Calculations on RuCuZn2 (space group Fm-3m) with r²SCAN yield a cell volume V of 207.1 Å³ and a number of atoms in the cell of 16.
Calculations on V4GaGeC2 (space group P-6m2) with HSE12 yield a cell volume V of 91.59 Å³ and a number of formula units Z of 1.
With LDA, we obtain for Ga2AlN3 (space group I-4m2) a cell volume V of 130.4 Å³ and a number of atoms in the cell of 12.
With r2SCAN+U, we obtain for Na2CrReO6 (space group P21/c) a cell volume V of 213.0 Å³ and a number of atoms in the cell of 20.
Calculations on MnCrI4 (space group C2/m) with r2SCAN+U+rVV10 yield a cell volume V of 400.9 Å³ and a number of formula units Z of 2.
With r2SCANh, we obtain for Ag16Cu8OsO4(PO4)7 (space group P1) a cell volume V (Z = 1) of 825.0 Å³ and a volume per atom of 12.89 Å³.
With r2SCAN+rVV10, we obtain for K2As (space group R-3m) a cell volume V (hexagonal axes) of 592.0 Å³ and a number of formula units Z of 6.
Calculations on YSI (space group Pmmn) with HSE06+D3 yield a cell volume V of 210.3 Å³ and a number of formula units Z of 2.
Calculations on GaAlTeSSe (space group P1) with LDA yield a cell volume V (10 atoms) of 248.4 Å³ and a volume per atom of 24.84 Å³.
With r²SCAN, we obtain for V4Si (space group P213) a cell volume V of 265.0 Å³, a number of atoms in the cell of 20 and a volume per atom of 13.25 Å³.
Calculations on PrRu2B2 (space group Fddd) with r²SCAN yield a cell volume V of 597.6 Å³, a number of formula units Z of 8 and a volume per atom of 14.94 Å³.
With GGA-PBEsol, we obtain for Ag4AlGaB2S8 (space group C2) a cell volume V of 581.5 Å³, a number of formula units Z of 2 and a volume per atom of 18.17 Å³.
Calculations on Mg3TeO6 (space group R-3) with r2SCANh yield a cell volume V (hexagonal axes, Z = 6) of 655.2 Å³ and a volume per atom of 10.92 Å³.
Calculations on Ti5Ta (space group P-62m) with HSE12s yield a cell volume V of 104.5 Å³, a number of formula units Z of 1 and a volume per atom of 17.41 Å³.
With HSE, we obtain for SrZn2Sn2 (space group P21/m) a cell volume V (Z = 2) of 247.0 Å³.
With r2SCAN+U, we obtain for KNpGeO5 (space group C2/c) a cell volume V (Z = 4) of 502.7 Å³.